First-principles data

With r²SCAN, we obtain for Lu2Co3Ga9 (Cmcm) a free-carrier plasma frequency of 3.02 eV, a Fermi-surface rms average of vF of 3.98 ×10⁵ m/s, a product of electrical resistivity ρ and carrier mean free path λ of 23.1 ×10⁻¹⁶ Ω m², a smallest intraband plasma frequency of 2.30 eV, a largest principal plasma frequency of 3.41 eV and a ρλ product along the best axis of 18.7 ×10⁻¹⁶ Ω m². Calculations on VCsBr3 (P63/mmc, no. 194) with r2SCAN+U+rVV10 and HSE06 yield a frequency of the strongest IR mode of 210 cm^-1, an intensity of the strongest IR band of 125 km/mol, a ΣI_IR of 308 km/mol and a maximum polar LO phonon wavenumber of 256 cm^-1.